Calculated properties

Calculations on CaBa2O2F2 (I4/mmm, tetragonal) with r²SCAN yield a unit cell volume of 263.5 Å³ and a number of atoms in the cell of 14.
Calculations on ZrLi2Se3 (P6_3/mcm, hexagonal) with GGA-PBE yield a unit cell volume (Z = 2) of 253.0 Å³.
Calculations on In2CaS3O (Cm, monoclinic) with SevenNet-l3i5 (machine-learned potential) yield a unit cell volume of 304.8 Å³ and a number of atoms in the cell of 14.
Calculations on C49 HfSi2 (Cmcm) with r²SCAN yield a unit cell volume (12 atoms) of 194.3 Å³ and a volume per atom of 16.19 Å³.